DFT-r2SCAN predicts that tetragonal Li$_2$O$_7$SrTa$_2$ (I4/mmm, tetragonal) has an energy above hull (E$_{hull}$) of 0.0 meV atom⁻¹, an E$_{coh}$ of 6.44 eV/atom, a density of 6.75 g cm⁻³ and a SOC-corrected formation energy of -3.045 eV/atom. DFT-r2SCAN gives Sc3Mg (P63/mmc) an average QTAIM atomic volume of Sc of 21.5 Å³ and an average QTAIM atomic volume of Mg of 16.7 Å³. r²SCAN+U+rVV10 predicts that monoclinic Br$_6$CrK$_4$ (C2/c, monoclinic) has a minimum Cr–Br interatomic distance of 2.59 Å and a minimum K–Br interatomic distance of 3.13 Å. r²SCAN+rVV10 shifted to the HSE06 gap gives C6H15N3O9 (P21) a threshold energy for direct absorption of 1 per micrometer of 5.55 eV, a calculated blueshift of the absorption onset from the bandgap of 0.24 eV, a threshold energy for direct absorption of 10 per micrometer of 6.50 eV, an α$_{direct}$ at λ = 589 nm of 0.00 per μm and a photovoltaic efficiency limit of a 0.5 μm film from direct optical transitions of 0.0 %. DFT-r2SCAN gives tetragonal AuLa$_2$Pd$_3$Zn$_4$ (P$\bar{4}$m2, tetragonal) a bulk modulus B$_0$ of 96 GPa. r²SCAN+rVV10 predicts that orthorhombic AsGeTe (Pnna, orthorhombic) (temperature: 600 K) has a percentage ratio of third-order to harmonic forces under classical thermal sampling of 23, a % of heat-carrying phonon scattering from 4ph processes of 18 and a tunnelling contribution as a percentage of thermal conductivity of 10. DFT-r2SCAN gives cubic CGd$_3$Hg (Pm$\bar{3}$m, cubic) a highest magnetic moment on any atom of 7.02 μ_B, a magnetisation μ$_{0M}$ of 2.16 T, an absolute value of the spin polarization at E$_F$ of 37 % and a ferromagnetic stabilization energy relative to the lowest competing magnetic order of 43 meV per magnetic atom. DFT-PBEsol predicts that Rb3InP2 (Ibam) has a harmonic average of the effective mass of holes over crystal directions of 1.435 mₑ, an isotropic shear modulus μ (Hill approximation) of 9.74 GPa, an E$_{VRH}$ of 24.77 GPa, a Poisson's ratio from the Hill-averaged bulk and shear moduli of 0.271 and an aggregate compressional wave velocity V$_P$ of 2.953 km/s. DFT (LDA) predicts that Al substituting for Bi (site 1 of 2) in rhombohedral BaBiO3 (R-3) (1 in 8) (remark: doubtful: it includes the strain energy of another functional's geometry) has a substitution energy of -4.0 eV. r²SCAN+U predicts that trigonal Cs$_3$Np$_2$O$_9$Sr (P3m1, trigonal) has a V$_{zz}$(Sr) of -1.69 ×10²¹ V/m², a strontium electric field gradient (EFG) asymmetry parameter of 0.00, an absolute value of the nuclear quadrupole coupling constant of strontium of 12.5 MHz and a highest NQR transition frequency for Sr of 2.08 MHz. r²SCAN+rVV10 gives C6H8O4Zn (P-1) an elastic constant C$_{44}$ of 9.5 GPa, an elastic constant C$_{55}$ of 9.7 GPa, an elastic constant C$_{66}$ of 13.7 GPa, an elastic constant C$_{14}$ of 0.0 GPa, an elastic constant C$_{15}$ of 1.9 GPa and an elastic constant C$_{16}$ of 7.7 GPa. DFT-r2SCAN gives rhombohedral lutetium oxide (R$\bar{3}$c, rhombohedral) a bulk modulus B$_0$ of 165 GPa. As measured, Lu2O3 (Ia-3) has a bulk modulus of 139 GPa (293 K). DFT-r2SCAN predicts that orthorhombic AsRuSb (Pmn2$_1$, orthorhombic) (temperature: 300 K) has a frequency at which the normalised accumulated lattice thermal conductivity for 100 nm crystallites reaches 50% of 116 cm^-1 and a frequency at which the normalised accumulated lattice thermal conductivity for 100 nm crystallites reaches 90% of 189 cm^-1. DFT-HSE06 gives MoCu (Pnma) (remark: doubtful: it includes the strain energy of another functional's geometry) a formation energy from the elements of 0.4 eV/atom. r²SCAN+U shifted to the HSE06 gap gives monoclinic BF$_6$InMn (C2, monoclinic) a refractive index in the long-wavelength limit of 1.52, a high-frequency dielectric constant of 2.32, a n(589 nm) of 1.55, a zero-frequency electronic birefringence Δn(0) of 0.043, a birefringence at 589 nm of 0.048 and a constringence of 23. r²SCAN+U gives tetragonal BaKO$_4$U (I4mm, tetragonal) a volume per atom of 18 Å³ per atom.